Within r²SCAN+rVV10, GaPSe4 (space group I-4) is found to have a Ga root mean square displacement (1D RMSD) at 298 K of 0.111 Å, a P root mean square displacement (1D RMSD) at 298 K of 0.102 Å and a Se root mean square displacement (1D RMSD) at 298 K of 0.121 Å. Ti2Ru intermetallic (space group Cmcm) was studied in r²SCAN, where its Bader partial charge averaged over Ti sites equals 0.93 e and its Bader partial charge averaged over Ru sites equals -1.87 e. FeF3 (space group Pm-3m) was studied in r²SCAN+U, where its E_hull equals 9 meV atom⁻¹ and its mass density equals 3.27 g/cm^3. As measured, FeF3 (hexagonal) has a density of 3.52 g/cm³. Ga7AlP8 (space group F-43m) was studied in r²SCAN (remark: signs depend on the cell's orientation), where its Pockels tensor component r41 equals 1.34 pm/V.